compound  space group  method  energy of formation [eV per atom]
Ga2AlNAs2  P-3m1  OFR2  0.07
La2Mg17Ru4  I-42m  DFT-r2SCAN  -0.11